DFT results

Formula	Theory	Remark	n(1550 nm)
amorphous Ga–As–Sb–Se (5 at.% Ga, 30 at.% As, 15 at.% Sb and 50 at.% Se)	r2SCAN with HSE06's shift	a learned potential made the glass	3.132
amorphous Ge34Te39Se27	r2SCAN with HSE06's shift	a learned potential made the glass	3.662
amorphous Ge–Sb–Te–Se (12 at.% Ge, 21 at.% Sb, 17 at.% Te and 50 at.% Se)	r2SCAN with HSE06's shift	a learned potential made the glass	3.231
amorphous As–Te–Se–S (25 at.% As, 27 at.% Te, 29 at.% Se and 19 at.% S)	r2SCAN with HSE06's shift	a learned potential made the glass	3.390